| Crystal | Space group | Case | Method | Remark | Result |
|---|---|---|---|---|---|
| ferroelectric orthorhombic HfO₂ | - | defect pair of scandium incorporated on the hafnium sublattice and tantalum incorporated on the hafnium sublattice | PBE0 | some electrons of Sc_Hf–Ta_Hf(-4) may be the host's own; some electrons of Sc_Hf–Ta_Hf(-5) may be the host's own; Sc_Hf–Ta_Hf(-5) may not be converged | transition level above valence band (-4/-5) 6.11 eV |
| InAl4Sb5 | Imm2 | Si on Al's site, site 4d at 0 0.4 1.0 | HSE | - | transition level above valence band (+1/0) 1.40 eV; transition level below conduction band (+1/0) 0.20 eV; transition level above valence band (0/-1) 1.41 eV; transition level below conduction band (0/-1) 0.19 eV |